With hybrid DFT (HSE06), we obtain for the (10-10) surface of CaLa4Si3O13 (P63) (ending in O over O and SiO, from the bulk band edges) a VBM depth below vacuum of 7.72 eV.
With hybrid DFT (HSE06), we obtain for the (001) face of barium dititanate (BaTi2O5) (#12) (terminated by a half-occupied layer of Ba over O, from the bulk band edges) a VBM depth below vacuum of 5.13 eV.
Calculations on the (001) face of silver tetrafluoroaurate (AgAuF4) (#140) (terminated by a half-occupied layer of Ag over 2 F, from the bulk band edges) with hybrid DFT (HSE06) yield a VBM depth below vacuum of 6.75 eV.
With DFT (r2SCAN), we obtain for the BiScTeO6 (10-10) surface (#163) (terminated by Sc (out of ScTe) over 2 O, 2 O, Te (out of ScTe) and 2 O, from the bulk band edges) a VBM depth below vacuum of 5.66 eV.
Calculations on the (100) surface of In3AlAs4 (P-43m) (ending in half a plane of In over 2 As, from the bulk band edges) with hybrid DFT (HSE06) yield a VBM depth below vacuum of 5.00 eV.
With r2SCAN+rVV10, we obtain for the (121) surface of Na3AgTe2 (Ibam) a VBM depth below vacuum of 4.27 eV.
With r2SCAN+rVV10, we obtain for the LaI2Cl (010) surface (#63) a VBM depth below vacuum of 6.77 eV.
With DFT (r2SCAN), we obtain for the BeSiO3 (110) surface (#72) a VBM depth below vacuum of 7.88 eV.
Calculations on the TlCuTiTe3 (010) surface (#11) (d_slab = 3.9 Å) with hybrid DFT (HSE06) yield a VBM depth below vacuum of 5.82 eV.
Calculations on the (010) surface of Mg(H2SO4)2(HSO4)2 (P21/c) (ending in 2 H (out of H2O) over O (out of H2O) and O, from the bulk band edges) with hybrid DFT (HSE06) yield a VBM depth below vacuum of 9.29 eV.
Calculations on the ordered MoSe1.5S0.5 (0001) surface (#187) (terminated by Se over Mo, Se, Se, Mo, Se and Se, from the bulk band edges) with hybrid DFT (HSE06) yield a VBM depth below vacuum of 5.45 eV.
With hybrid DFT (HSE06), we obtain for the (0001) face of hafnium disulphide (HfS2) (#166) (terminated by S over Hf, S and S, from the bulk band edges) a VBM depth below vacuum of 6.88 eV.
Calculations on the (21-34) surface of NaTi8O13 (R-3) with DFT (r2SCAN) yield a VBM depth below vacuum of 3.08 eV.
With DFT (r2SCAN), we obtain for the (110) face of lithium peroxide (Li2O2) (#12) (terminated by Li over O, from the bulk band edges) a VBM depth below vacuum of 4.48 eV.
With HISS+SOC, we obtain for an atomically thin sheet of AsSe2 (#12) (2-layer-thick film) (remark: doubtful) a VBM depth below vacuum of 5.37 eV.
Calculations on the (001) surface of NbIrS4 (Pmn21) (ending in 2 S over 2 S and Nb2Ir2, from the bulk band edges) with hybrid DFT (HSE06) yield a VBM depth below vacuum of 6.18 eV.
Calculations on the (011) surface of SrSeO4 (P21/c) with DFT (r2SCAN) yield a VBM depth below vacuum of 7.60 eV.
Calculations on the ordered SnTe0.2Se0.8 (110) surface (#79) (terminated by a half-occupied layer of SnTe over SnSe, from the bulk band edges) with hybrid DFT (HSE06) yield a VBM depth below vacuum of 4.42 eV.
With r2SCAN+rVV10, we obtain for the (100) surface of CrTaO4 (I41md) a VBM depth below vacuum of 6.49 eV.
With hybrid DFT (HSE06), we obtain for the Cu2ZnSiSe2S2 (113) surface (#42) (terminated by Cu over S, from the bulk band edges) a VBM depth below vacuum of 5.78 eV.
With r2SCAN+rVV10, we obtain for the (010) surface of AuGaTeSe (Cc) a VBM depth below vacuum of 5.81 eV.
Calculations on the scheelite-type strontium tungstate (001) surface with DFT (r2SCAN) yield a VBM depth below vacuum of 7.52 eV.
Calculations on the (11-20) surface of Sc2Te3 (R-3) (10.6 Å film) with HISS yield a VBM depth below vacuum of 6.27 eV.
With r2SCAN+rVV10, we obtain for the chalcostibite copper antimony disulfide (010) surface (terminated by CuSbS2 over CuSbS2, from the bulk band edges) a VBM depth below vacuum of 5.12 eV. In experiments on CuSbS2 (Pnma), the surface ionisation energy is 4.98 eV (XPS).
With DFT (r2SCAN), we obtain for the ScGa2AlO6 (001) surface (#15) (d_slab = 5.2 Å) a VBM depth below vacuum of 7.30 eV.
With hybrid DFT (HSE06), we obtain for the PbBiVO5 (11-1) surface (#12) (terminated by Pb over O, from the bulk band edges) a VBM depth below vacuum of 6.12 eV.
Calculations on the NiIn(BO3)2 (011) surface (#2) (terminated by O over O and NiInB2O2, from the bulk band edges) with hybrid DFT (HSE06) yield a VBM depth below vacuum of 8.52 eV.
With DFT (r2SCAN), we obtain for the epsilon-bismuth(III) oxide (110) surface (#56) a VBM depth below vacuum of 5.29 eV.
Calculations on the Li4NpO5 (001) surface (#87) (terminated by Li4NpO5 over Li4NpO5, from the bulk band edges) with hybrid DFT (HSE06) yield a VBM depth below vacuum of 5.93 eV.
Calculations on the simmonsite Na2LiAlF6 (001) surface (terminated by 2 F over LiAl, from the bulk band edges) with hybrid DFT (HSE06) yield a VBM depth below vacuum of 10.21 eV.
With DFT (r2SCAN), we obtain for the (10-11) face of strontium nitride bromide (Sr2NBr) (#166) (terminated by a half-occupied layer of Br over Sr, from the bulk band edges) a VBM depth below vacuum of 3.50 eV.
Calculations on the (001) surface of Ni4Nb2O9 (Pbcn) (ending in half a plane of Ni over O, from the bulk band edges) with hybrid DFT (HSE06) yield a VBM depth below vacuum of 5.34 eV.